Task: estimate the r2SCAN result for α-MoNiO$_{4}$ in No. 12.
Answer: K$_{0}$ 142 GPa